compound  symmetry  theory  mean Bader basin volume (Re) [Å³]  mean Bader basin volume (Fe) [Å³]
cubic Re3Fe2  P4_132, #213  r²SCAN  15.4  10.0